compound  symmetry  method  Sommerfeld coefficient γ in r2SCAN [mJ/(mol K²)]
intermetallic CaSmAl4  F-43m  r²SCAN with the coupling to phonons  10.22
yttrium carbide Y3C2  P-3m1  r²SCAN with the coupling to phonons  4.44
scandium iridium silicide Sc4Ir7Si6  Im-3m  r²SCAN with the coupling to phonons  18.64
Sc3O2N  P-3m1  r²SCAN with the coupling to phonons  7.25